Calculated properties

PtCoSi4 (P4/mmm, No. 123), external pressure of 12 GPa / BEEF-vdW / average volume per atom: 13.5 Å^3/atom
4H-SiC (P63mc, No. 186), Ga_Si-Ti_Si complex / hybrid DFT (HSE06) / (0/1-) defect level above the top of the valence band: 0.18 eV / (0/1-) defect level below the bottom of the conduction band: 2.96 eV
Zn3PdSc (Pm-3m, No. 221) / DFT (r2SCAN) / real part of the dielectric constant at a wavelength of 633 nm: -9.4 / ε″(633 nm): 10
Mo2AgK3O8 (P-3m1, No. 164) / DFT (r2SCAN) / effective mass of conduction electrons within the a–b plane: 4.7 m₀ / electron mass parallel to the c-axis: 14 m₀